Simulation summary

AlSc5N6 (C2/m); DFT-PBE; cell volume V 265.5 Å³; number of formula units Z 2; volume per atom 11.06 Å³
WNb2TaC4 (R3m); HSE12s; unit cell volume (hexagonal axes, Z = 3) 258.2 Å³
TiPd2Au4 (C2/m); EAM (force field); volume of the unit cell 232.5 Å³; number of formula units Z 2
Ga5NPAs3 (Cm); PET-OMat-S (machine-learned potential); cell volume V (Z = 2) 405.4 Å³; volume per atom 20.27 Å³
ZnIr2Mg3Si2 (P3m1); DFT-r2SCAN; cell volume V 128.3 Å³; number of formula units Z 1
molybdenum (Mo) (Im-3m); MS2; unit-cell volume (2 atoms) 30.98 Å³
SnPt6Ba2P (C2/m); DFT-r2SCAN; cell volume V 444.4 Å³; number of atoms in the cell 20
SrAuP (P-6m2); DFT-PBEsol; unit cell volume (Z = 3) 202.2 Å³
HgPb4S3Se2 (I4mm); DFT-PBEsol; cell volume V (20 atoms) 514.2 Å³; volume per atom 25.71 Å³
ULa2Ca3P6 (C2/m); r2SCAN+rVV10; volume of the unit cell (Z = 2) 601.7 Å³
Po3TeSe8 (P2/m); rVV10; conventional cell volume 358.4 Å³; number of formula units Z 1; volume per atom 29.87 Å³
SnPtLa (F-43m); r2SCAN+rVV10; conventional cell volume (12 atoms) 319.0 Å³; volume per atom 26.58 Å³
Rh2HoGe2 (I4/mmm); DFT-r2SCAN; unit cell volume 172.2 Å³; number of formula units Z 2
SnAgAu (R3m); DFT-r2SCAN; conventional cell volume (hexagonal axes) 186.0 Å³; number of formula units Z 3
monoclinic VTe2 (C2/m); r2SCAN+D3(BJ) (remark: doubtful); volume of the unit cell (18 atoms) 461.9 Å³
thallium monotelluride (TlTe) (I4/mcm); DFT-PBEsol; unit-cell volume 502.4 Å³; number of formula units Z 8
BiLiPd2 (Fm-3m); PET-OMAD-S (machine-learned potential); volume of the conventional unit cell (16 atoms) 268.3 Å³
WHfO5 (P-1); r2SCAN+rVV10; conventional cell volume 179.2 Å³; number of atoms in the cell 14
B2 LuAu (Pm-3m); DFT-r2SCAN; unit cell volume 43.18 Å³; number of formula units Z 1
PtTiO4 (Imm2); DFT-PBEsol; volume of the unit cell 509.4 Å³; number of formula units Z 8
AlHfTi6 (P-6m2); DFT-r2SCAN; unit cell volume 141.7 Å³; number of atoms in the cell 8
ZnMg4O5 (C2/m); SevenNet-l3i5+D3(BJ) (machine-learned potential); cell volume 188.9 Å³; number of atoms in the cell 20; volume per atom 9.443 Å³
PbCaSr (F-43m); DFT-HSE06; cell volume 483.0 Å³; number of formula units Z 4
MoTa3 (Immm); DFT-PBEsol; unit cell volume (8 atoms) 136.0 Å³; volume per atom 17.00 Å³
Sr2MgS3 (P-3m1); DFT-PBEsol; cell volume 139.9 Å³; number of formula units Z 1
PbLiPO4 (Cc); DFT-PBEsol; unit cell volume (Z = 4) 373.8 Å³
orthorhombic calcium titanium trioxide; DFT-HSE06; conventional cell volume 221.6 Å³; number of formula units Z 4; volume per atom 11.08 Å³
cubic perovskite potassium metatantalate; CHGNet 0.3.0 (machine-learned potential); volume of the conventional unit cell 65.38 Å³; number of atoms in the cell 5
Cu2CdGeTe3S (Cm); HSE06+D3; volume of the unit cell 401.8 Å³; number of atoms in the cell 16
MoVKF6 (Pmmm); r2SCAN+U; cell volume V 141.1 Å³; number of formula units Z 1
PaTaMo2 (Fm-3m); DFT-PBEsol; unit cell volume 284.5 Å³; number of atoms in the cell 16
AISe (AgInSe2) (P4/mmm); DFT-r2SCAN; volume of the unit cell 89.69 Å³; number of atoms in the cell 4